Simulation summary

formula; functional; remark; electron injection barrier [eV]; hole injection barrier [eV]
AlGaN₂(0001)/RhGa interface; r2SCAN with HSE06 band edges; this method failed its lab check; 1.40; 2.78
ZnO(0001̄)/WP₂ interface; r2SCAN with HSE06 band edges; this method failed its lab check; 0.27; 2.23